| formula | symmetry | method | result | measured |
|---|---|---|---|---|
| Ga<sub>3</sub>Rh<sub>2</sub>Sr<sub>2</sub> | C2/m | r2SCAN meta-GGA | shear elastic modulus 34.7 GPa; Young's modulus E 90.0 GPa; Poisson's ratio ν 0.30; crystallographic density D<sub>x</sub> 6.56 g/cc; bulk modulus of elasticity 71.1 GPa; universal elastic anisotropy (A<sub>U</sub>) 1.3 | - |
| CuIr<sub>5</sub>Sc<sub>6</sub> | Immm | r2SCAN meta-GGA | shear elastic modulus 61.9 GPa; Young's modulus E 165 GPa; Poisson's ratio ν 0.33; crystallographic density D<sub>x</sub> 10.8 g/cc; bulk modulus of elasticity 163 GPa; universal elastic anisotropy (A<sub>U</sub>) 1.1 | - |
| GaRhRuZr | F-43m | r2SCAN meta-GGA | shear elastic modulus 98.2 GPa; Young's modulus E 254 GPa; Poisson's ratio ν 0.29; crystallographic density D<sub>x</sub> 9.86 g/cc; bulk modulus of elasticity 206 GPa; universal elastic anisotropy (A<sub>U</sub>) 0.00 | - |
| Ag<sub>2</sub>CuO<sub>4</sub>P | P1 | r2SCAN meta-GGA | shear elastic modulus 21.7 GPa; Young's modulus E 59.7 GPa; Poisson's ratio ν 0.37; crystallographic density D<sub>x</sub> 6.10 g/cc; bulk modulus of elasticity 74.2 GPa; universal elastic anisotropy (A<sub>U</sub>) 1.8 | - |
| O<sub>7</sub>SbY<sub>3</sub> | P-1 | r2SCAN meta-GGA | shear elastic modulus 86.5 GPa; Young's modulus E 220 GPa; Poisson's ratio ν 0.27; crystallographic density D<sub>x</sub> 5.70 g/cc; bulk modulus of elasticity 160 GPa; universal elastic anisotropy (A<sub>U</sub>) 0.13 | - |
| AgCa<sub>8</sub>N<sub>4</sub> | I4/m | r2SCAN meta-GGA | shear elastic modulus 23.0 GPa; Young's modulus E 59.9 GPa; Poisson's ratio ν 0.30; crystallographic density D<sub>x</sub> 2.88 g/cc; bulk modulus of elasticity 49.2 GPa; universal elastic anisotropy (A<sub>U</sub>) 1.7 | - |
| CsCu2IBrCl | P21/m | r²SCAN+rVV10 | shear elastic modulus 8.6 GPa; Young's modulus E 22.3 GPa; Poisson's ratio ν 0.30; crystallographic density D<sub>x</sub> 4.89 g/cc; bulk modulus of elasticity 17.9 GPa; universal elastic anisotropy (A<sub>U</sub>) 1.2 | - |
| Al<sub>2</sub>Fe<sub>2</sub>IrMn<sub>2</sub>Pt | P-4m2 | r2SCAN meta-GGA | shear elastic modulus 66.6 GPa; Young's modulus E 176 GPa; Poisson's ratio ν 0.32; crystallographic density D<sub>x</sub> 10.2 g/cc; bulk modulus of elasticity 160 GPa; universal elastic anisotropy (A<sub>U</sub>) 2.6 | - |
| Sr3ZnAl3 | C2/m | r2SCAN meta-GGA | shear elastic modulus 22.5 GPa; Young's modulus E 55.3 GPa; Poisson's ratio ν 0.23; crystallographic density D<sub>x</sub> 3.31 g/cc; bulk modulus of elasticity 33.5 GPa; universal elastic anisotropy (A<sub>U</sub>) 0.80 | - |
| Hf<sub>6</sub>N<sub>2</sub>O | P-31m | r2SCAN meta-GGA | shear elastic modulus 110 GPa; Young's modulus E 277 GPa; Poisson's ratio ν 0.26; crystallographic density D<sub>x</sub> 13.5 g/cc; bulk modulus of elasticity 189 GPa; universal elastic anisotropy (A<sub>U</sub>) 0.06 | - |
| ordered Mn<sub>4</sub>In<sub>0.5</sub>Ga<sub>0.5</sub> | I4/mmm | r2SCAN meta-GGA | shear elastic modulus 52 GPa; Young's modulus E 128 GPa | - |
| Ca<sub>2</sub>O<sub>8</sub>Sb<sub>2</sub> | P-1 | r2SCAN meta-GGA | shear elastic modulus 36.6 GPa; Young's modulus E 98.0 GPa; Poisson's ratio ν 0.34; crystallographic density D<sub>x</sub> 4.40 g/cc; bulk modulus of elasticity 97.1 GPa; universal elastic anisotropy (A<sub>U</sub>) 3.3 | - |
| BiCu<sub>3</sub>S<sub>4</sub> | Pmn2<sub>1</sub> | r2SCAN meta-GGA | shear elastic modulus 16.3 GPa; Young's modulus E 45.7 GPa; Poisson's ratio ν 0.40; crystallographic density D<sub>x</sub> 5.44 g/cc; bulk modulus of elasticity 74.2 GPa; universal elastic anisotropy (A<sub>U</sub>) 0.36 | - |
| ScNiGa5 | P4/mmm | r2SCAN meta-GGA | shear elastic modulus 49.2 GPa; Young's modulus E 126 GPa; Poisson's ratio ν 0.29; crystallographic density D<sub>x</sub> 6.73 g/cc; bulk modulus of elasticity 97.8 GPa; universal elastic anisotropy (A<sub>U</sub>) 0.40 | - |
| BiNiSe | P213 | r2SCAN meta-GGA | shear elastic modulus 46.1 GPa; Young's modulus E 118 GPa; Poisson's ratio ν 0.28; crystallographic density D<sub>x</sub> 9.57 g/cc; bulk modulus of elasticity 90.1 GPa; universal elastic anisotropy (A<sub>U</sub>) 0.06 | - |
| Fe<sub>2</sub>O<sub>14</sub>P<sub>4</sub>Sr | P-1 | r²SCAN+U | shear elastic modulus 45.4 GPa; Young's modulus E 114 GPa; Poisson's ratio ν 0.25; crystallographic density D<sub>x</sub> 3.52 g/cc; bulk modulus of elasticity 68.9 GPa; universal elastic anisotropy (A<sub>U</sub>) 1.3 | - |
| Ba2FeO3F | P4/nmm | r²SCAN+U | shear elastic modulus 42.9 GPa; Young's modulus E 112 GPa; Poisson's ratio ν 0.30; crystallographic density D<sub>x</sub> 5.93 g/cc; bulk modulus of elasticity 92.6 GPa; universal elastic anisotropy (A<sub>U</sub>) 0.61 | - |
| Al<sub>5</sub>Mo | P6<sub>3</sub>22 | r2SCAN meta-GGA | shear elastic modulus 106 GPa; Young's modulus E 252 GPa; Poisson's ratio ν 0.19; crystallographic density D<sub>x</sub> 4.22 g/cc; bulk modulus of elasticity 133 GPa; universal elastic anisotropy (A<sub>U</sub>) 0.04 | Al5Mo (phase not stated): density 3.981 g/cm³ (X-ray) |
| Ge<sub>2</sub>Sb<sub>2</sub>TaTi | P4mm | r2SCAN meta-GGA | shear elastic modulus 87.2 GPa; Young's modulus E 211 GPa; Poisson's ratio ν 0.21; crystallographic density D<sub>x</sub> 9.05 g/cc; bulk modulus of elasticity 122 GPa; universal elastic anisotropy (A<sub>U</sub>) 0.14 | - |
| Al<sub>2</sub>AuLa | Cmcm | r2SCAN meta-GGA | shear elastic modulus 46.1 GPa; Young's modulus E 118 GPa; Poisson's ratio ν 0.28; crystallographic density D<sub>x</sub> 7.63 g/cc; bulk modulus of elasticity 88.5 GPa; universal elastic anisotropy (A<sub>U</sub>) 0.43 | - |
| Au<sub>3</sub>La<sub>2</sub>PdSn<sub>2</sub> | P3m1 | r2SCAN meta-GGA | shear elastic modulus 23.9 GPa; Young's modulus E 65.7 GPa; Poisson's ratio ν 0.38; crystallographic density D<sub>x</sub> 10.7 g/cc; bulk modulus of elasticity 86.4 GPa; universal elastic anisotropy (A<sub>U</sub>) 0.42 | - |
| ordered Sr<sub>0.5</sub>Ca<sub>0.5</sub>Sn | Pmc2<sub>1</sub> | r2SCAN meta-GGA | shear elastic modulus 24.2 GPa; Young's modulus E 59.8 GPa; Poisson's ratio ν 0.24; crystallographic density D<sub>x</sub> 4.63 g/cc; bulk modulus of elasticity 37.5 GPa; universal elastic anisotropy (A<sub>U</sub>) 0.22 | - |
| Ba<sub>3</sub>OSi | Pm-3m | r²SCAN+rVV10 | shear elastic modulus 29.2 GPa; Young's modulus E 72.1 GPa; Poisson's ratio ν 0.23; crystallographic density D<sub>x</sub> 4.98 g/cc; bulk modulus of elasticity 45.1 GPa; universal elastic anisotropy (A<sub>U</sub>) 0.05 | - |
| IrTa<sub>3</sub>Zr<sub>2</sub> | P6<sub>3</sub>/mmc | r2SCAN meta-GGA | shear elastic modulus 81.1 GPa; Young's modulus E 213 GPa; Poisson's ratio ν 0.31; crystallographic density D<sub>x</sub> 13.1 g/cc; bulk modulus of elasticity 186 GPa; universal elastic anisotropy (A<sub>U</sub>) 0.07 | - |
| MgPd8 | I4/mmm | r2SCAN meta-GGA | shear elastic modulus 52.6 GPa; Young's modulus E 143 GPa; Poisson's ratio ν 0.36; crystallographic density D<sub>x</sub> 10.8 g/cc; bulk modulus of elasticity 168 GPa; universal elastic anisotropy (A<sub>U</sub>) 1.4 | - |
| CLaRh<sub>3</sub> | Pm-3m | r2SCAN meta-GGA | shear elastic modulus 55.0 GPa; Young's modulus E 151 GPa; Poisson's ratio ν 0.37; crystallographic density D<sub>x</sub> 10.1 g/cc; bulk modulus of elasticity 192 GPa; universal elastic anisotropy (A<sub>U</sub>) 0.00 | - |
| CuPt<sub>4</sub>Zn<sub>3</sub> | I4/mmm | r2SCAN meta-GGA | shear elastic modulus 66.0 GPa; Young's modulus E 178 GPa; Poisson's ratio ν 0.35; crystallographic density D<sub>x</sub> 15.5 g/cc; bulk modulus of elasticity 199 GPa; universal elastic anisotropy (A<sub>U</sub>) 1.4 | - |
| La<sub>4</sub>Ni<sub>3</sub>Rh | Pmm2 | r2SCAN meta-GGA | shear elastic modulus 13.8 GPa; Young's modulus E 38.4 GPa; Poisson's ratio ν 0.39; crystallographic density D<sub>x</sub> 7.54 g/cc; bulk modulus of elasticity 59.1 GPa; universal elastic anisotropy (A<sub>U</sub>) 2.7 | - |
| Ca<sub>3</sub>N<sub>8</sub>WZr<sub>3</sub> | R-3m | r2SCAN meta-GGA | shear elastic modulus 122 GPa; Young's modulus E 294 GPa; Poisson's ratio ν 0.21; crystallographic density D<sub>x</sub> 5.64 g/cc; bulk modulus of elasticity 166 GPa; universal elastic anisotropy (A<sub>U</sub>) 0.23 | - |
| BiNi<sub>6</sub>Y<sub>12</sub> | Im-3 | r2SCAN meta-GGA | shear elastic modulus 28.3 GPa; Young's modulus E 73.1 GPa; Poisson's ratio ν 0.29; crystallographic density D<sub>x</sub> 5.79 g/cc; bulk modulus of elasticity 58.6 GPa; universal elastic anisotropy (A<sub>U</sub>) 0.01 | - |
| InMg<sub>8</sub> | I4/mmm | r2SCAN meta-GGA | shear elastic modulus 23.8 GPa; Young's modulus E 60.1 GPa; Poisson's ratio ν 0.26; crystallographic density D<sub>x</sub> 2.54 g/cc; bulk modulus of elasticity 41.7 GPa; universal elastic anisotropy (A<sub>U</sub>) 0.16 | - |
| BaF<sub>7</sub>GaZn | P2<sub>1</sub>/c | r2SCAN meta-GGA | shear elastic modulus 27.3 GPa; Young's modulus E 72.1 GPa; Poisson's ratio ν 0.32; crystallographic density D<sub>x</sub> 5.14 g/cc; bulk modulus of elasticity 65.6 GPa; universal elastic anisotropy (A<sub>U</sub>) 0.91 | - |